Computed values

crystal & symmetry & theory & result \\
\hline
As$_{2}$Ni$_{3}$Se$_{2}$ & C2/m & r²SCAN & E_above_hull 47 meV/atom; energy of cohesion 3.82 eV atom⁻¹; density of states at the Fermi level 0.56 per eV per atom; bare Sommerfeld coefficient 9.24 mJ/(mol K²); crystal density 7.24 g/cc \\
Ba8IrAu2Zn & P2/m & r²SCAN & E_above_hull 34 meV/atom; energy of cohesion 3.01 eV atom⁻¹; density of states at the Fermi level 0.66 per eV per atom; bare Sommerfeld coefficient 18.6 mJ/(mol K²); crystal density 5.04 g/cc; energy of formation including the spin-orbit interaction -0.355 eV atom⁻¹ \\
Po$_{5}$Rb$_{2}$ & C2/m & r2SCAN+rVV10 & E_above_hull 1 meV/atom; energy of cohesion 2.54 eV atom⁻¹; density of states at the Fermi level 0.06 per eV per atom; bare Sommerfeld coefficient 1.05 mJ/(mol K²); crystal density 6.86 g/cc; energy of formation including the spin-orbit interaction -0.504 eV atom⁻¹ \\
ZrMnAs & Pnma & r²SCAN & E_above_hull 21 meV/atom; energy of cohesion 4.80 eV atom⁻¹; density of states at the Fermi level 0.60 per eV per atom; bare Sommerfeld coefficient 4.23 mJ/(mol K²); crystal density 7.39 g/cc \\